Simulation summary

At the r²SCAN+rVV10 shifted to the HSE06 gap level, RbSr₂LaBr₈ (rubidium strontium lanthanum bromide) in P2/m shows a photon energy at which the direct absorption coefficient reaches 1 μm⁻¹ of 5.61 eV, a calculated optical absorption onset relative to Eg of 0.40 eV, a photon energy at which the direct absorption coefficient reaches 10 μm⁻¹ of 6.02 eV, a 589 nm absorption coefficient due to k-conserving transitions of 0.00 per μm and a photovoltaic efficiency limit of a 0.5 μm film from direct optical transitions of 0.0 %.
According to r²SCAN shifted to the HSE06 gap, Ba7H12F2 in P-6 has a photon energy at which the direct absorption coefficient reaches 1 μm⁻¹ of 4.54 eV, a calculated optical absorption onset relative to Eg of 0.13 eV, a photon energy at which the direct absorption coefficient reaches 10 μm⁻¹ of 4.86 eV, a 589 nm absorption coefficient due to k-conserving transitions of 0.00 per μm and a photovoltaic efficiency limit of a 0.5 μm film from direct optical transitions of 0.0 %.
At the r²SCAN shifted to the HSE06 gap level, CsMgVO₄ (cesium magnesium vanadium oxide) in P2₁/m shows a photon energy at which the direct absorption coefficient reaches 1 μm⁻¹ of 5.24 eV, a calculated optical absorption onset relative to Eg of 0.03 eV, a photon energy at which the direct absorption coefficient reaches 10 μm⁻¹ of 5.30 eV, a 589 nm absorption coefficient due to k-conserving transitions of 0.00 per μm and a photovoltaic efficiency limit of a 0.5 μm film from direct optical transitions of 0.0 %.
According to r²SCAN+U shifted to the HSE06 gap, KUO(PO4) in C2/c has a photon energy at which the direct absorption coefficient reaches 1 μm⁻¹ of 4.34 eV, a calculated optical absorption onset relative to Eg of 0.80 eV, a photon energy at which the direct absorption coefficient reaches 10 μm⁻¹ of 6.19 eV, a 589 nm absorption coefficient due to k-conserving transitions of 0.00 per μm and a photovoltaic efficiency limit of a 0.5 μm film from direct optical transitions of 0.2 %.
According to r²SCAN shifted to the HSE06 gap, Na2CaPbF6 in R3 has a photon energy at which the direct absorption coefficient reaches 1 μm⁻¹ of 6.18 eV, a calculated optical absorption onset relative to Eg of 0.01 eV, a photon energy at which the direct absorption coefficient reaches 10 μm⁻¹ of 6.58 eV, a 589 nm absorption coefficient due to k-conserving transitions of 0.00 per μm and a photovoltaic efficiency limit of a 0.5 μm film from direct optical transitions of 0.0 %.
At the r²SCAN shifted to the HSE06 gap level, KCa₄B₃O₉ in Ama2 shows a photon energy at which the direct absorption coefficient reaches 1 μm⁻¹ of 7.20 eV, a calculated optical absorption onset relative to Eg of 0.71 eV, a photon energy at which the direct absorption coefficient reaches 10 μm⁻¹ of 7.85 eV, a 589 nm absorption coefficient due to k-conserving transitions of 0.00 per μm and a photovoltaic efficiency limit of a 0.5 μm film from direct optical transitions of 0.0 %.
At the r²SCAN shifted to the HSE06 gap level, thoreaulite (Ta₂SnO₆) shows a photon energy at which the direct absorption coefficient reaches 1 μm⁻¹ of 3.17 eV, a calculated optical absorption onset relative to Eg of 0.10 eV, a photon energy at which the direct absorption coefficient reaches 10 μm⁻¹ of 3.49 eV, a 589 nm absorption coefficient due to k-conserving transitions of 0.00 per μm and a photovoltaic efficiency limit of a 0.5 μm film from direct optical transitions of 3.0 %.
At the r²SCAN+rVV10 shifted to the HSE06 gap level, Cd₂SiS₄ in I4̄2m shows a photon energy at which the direct absorption coefficient reaches 1 μm⁻¹ of 3.74 eV, a calculated optical absorption onset relative to Eg of 0.45 eV, a photon energy at which the direct absorption coefficient reaches 10 μm⁻¹ of 4.40 eV, a 589 nm absorption coefficient due to k-conserving transitions of 0.00 per μm and a photovoltaic efficiency limit of a 0.5 μm film from direct optical transitions of 0.4 %.